Compound  Space group  System  Theory  Remark  Surface energy [J/m²]
MgRh3In2  P-3m1  (10-10) surface, 15.5 Å film  HSE06  doubtful: it includes the strain energy of another functional's geometry  1.9
GaGeSe  P3m1  (0001) surface  r2SCAN+D4  -  0.1
SnO(SO4)  C2/c, No. 15  (110) face  r2SCAN  -  0.5
(1-10)-oriented GdAgHg7Cd3Te4Se8 surface  P1, No. 1  -  r2SCAN+rVV10  -  0.3
(10-1)-oriented LaCuW2O8 surface  P-1, No. 2  terminated by O over O  r2SCAN  -  0.5
(100)-oriented YB surface  Pnma, No. 62  terminated by Y over Y and 2 B  r2SCAN  -  1.5
SrMgAg5  I-4m2  (100) surface, 10.8 Å film  r2SCAN  -  0.9
(001)-oriented Tm2Ni3In5 surface  Cmc21, No. 36  non-spin-polarized  r2SCAN  -  1.2